{"compound": "Nd3SbTe2", "space_group": "Immm", "system": "He at an interstitial site (He_i)", "method": "r2SCAN+rVV10", "remark": "4f moments left out", "binding energy of a single interstitial He atom [eV]": -1.37, "lattice volume expansion due to a single helium interstitial [Å3]": 8.3, "change in total magnetic moment of the cell on adding one He atom [μ_B]": 0.00}
{"compound": "Zr6O2N", "space_group": "Pnnm", "system": "interstitial He", "method": "r2SCAN meta-GGA", "binding energy of a single interstitial He atom [eV]": -2.47, "lattice volume expansion due to a single helium interstitial [Å3]": 4.8, "change in total magnetic moment of the cell on adding one He atom [μ_B]": 0.00}
{"compound": "Hf4S", "space_group": "P2/c", "system": "interstitial He", "method": "r2SCAN meta-GGA", "remark": "in a cell of 20 atoms", "binding energy of a single interstitial He atom [eV]": -2.39, "lattice volume expansion due to a single helium interstitial [Å3]": 7.1}